First-principles data

[r2SCAN meta-GGA] Sc6RuGa2 (P-62m): Ga 4p electron count per atom (filled states) = 2.8, centroid of the occupied Ga 4p PDOS (E_F = 0) = -1.79 eV
[r2SCAN meta-GGA] In2Au9Ba (R-3m): electric field gradient (EFG) V_zz at barium nuclei = 7.25 ×10²¹ V/m², EFG asymmetry parameter η at the Ba site = 0.00, magnitude of the Ba quadrupole coupling constant = 41.4 MHz, Ba NQR frequency ν_NQR (highest line) = 20.7 MHz, electric field gradient (EFG) V_zz at indium nuclei = -3.03 ×10²¹ V/m², EFG asymmetry parameter η at the In site = 0.00
[r2SCAN+SOC] Ni14GeSi (P4/mmm): total spin magnetisation (μ₀M_spin) = 0.53 T
[r2SCAN meta-GGA] La7Pd3 (P63mc): ħω_ph at 50% of cumulative ρ(77 K) = 6.9 meV
[r2SCAN with HSE06 band edges] Hf3Ba4O10 (I4/mmm), Hf_i: number of unpaired electrons (q = +4) = 0.00, number of unpaired electrons (q = +3) = 1, number of unpaired electrons (q = +2) = 0.00
[r2SCAN meta-GGA] Zn16Zr (Cmcm): E_form = -0.09 eV/atom
[HSE06+SOC] interface of InxGa1−xAs (x = 0.25) with AlP, coherently strained to (110)-oriented AlAs0.45P0.55: CBO (second layer − the first layer) = -0.138 eV, VBO (first layer − the second layer) = 1.29 eV, calculated bandgap of the first layer = 1.00 eV, calculated bandgap of the second layer = 2.15 eV
[r2SCAN+rVV10] BiBa6Sb2P (P2_1/c): E above hull = 67 meV per atom, cohesive energy per atom = 3.70 eV/atom, density = 4.79 g/cc, formation energy per atom including spin-orbit coupling = -1.195 eV/atom
[r2SCAN meta-GGA] HfNi2Sb (P6_3/mmc): first-neighbor distance r(Ni–Ni) = 2.53 Å, Ni–Sb nearest-neighbor distance = 2.54 Å, Ni–Hf nearest-neighbor distance = 2.72 Å
[DFT-LDA] PtPd4Zn5 (P4/mmm): average DOS within approximately ±0.2 eV of the Fermi level = 0.329 states/eV per atom
[r2SCAN with HSE06 band edges] Ba4NaSb3O12 (Im-3m), Mg_Na, growth conditions giving the lowest defect formation energy (remark: further charges may be stable): formation energy with the Fermi level at midgap = -0.88 eV
[r2SCAN+rVV10] SnSc3K3Se8 (R-3m): magnitude of the Sc quadrupole coupling constant = 1.45 MHz, Sc NQR frequency ν_NQR (highest line) = 0.299 MHz, electric field gradient (EFG) V_zz at tin nuclei = -1.78 ×10²¹ V/m², EFG asymmetry parameter η at the Sn site = 0.00